## hexagonal TiN (titanium nitride) (No. 194)
DFT-PBE results
unit-cell volume: 38.30 Å³
number of formula units Z: 2
volume per atom: 9.575 Å³

## hexagonal NbSc₇B₁₆ (No. 191)
DFT-r2SCAN results
unit-cell volume: 237.1 Å³
number of atoms in the cell: 24

## monoclinic VPuO₅ (No. 15)
DFT-r2SCAN results
unit-cell volume: 445.8 Å³
number of formula units Z: 4

## orthorhombic Ta₂HfB₄ (No. 71)
DFT-PBE results
unit-cell volume: 150.4 Å³
number of formula units Z: 2
volume per atom: 10.74 Å³

## monoclinic NbTaLi₂O₆ (No. 12)
DFT-PBE results
unit-cell volume (40 atoms): 502.1 Å³
volume per atom: 12.55 Å³

## CsCo2As2 (P-3m1)
DFT-r2SCAN results
unit-cell volume: 113.0 Å³
number of formula units Z: 1

## orthorhombic CeI₂O₆F₂ (No. 33)
DFT-r2SCAN results
unit-cell volume: 669.2 Å³
number of formula units Z: 4
volume per atom: 15.21 Å³

## trigonal Hg₅CdTe₆ (No. 157)
DFT-PBEsol results
unit-cell volume (12 atoms): 413.6 Å³